Calculated properties

Compound, Space group, Functional, Remark, Result, observed
Ge(BF4)2, No. 5, r²SCAN+rVV10 and r²SCAN, signs depend on the cell's orientation, piezoelectric matrix element e34 (stress-charge form) 0.49 C m⁻²; piezoelectric matrix element e36 (stress-charge form) -0.06 C m⁻², -
GaP, P42/mnm, r²SCAN, -, static εr 11, "GaP (phase not stated): static permittivity 11.147 (single crystal, 298 K, from oscillator fit to measured refractive index, extrapolated to zero frequency, far-infrared refractive index)"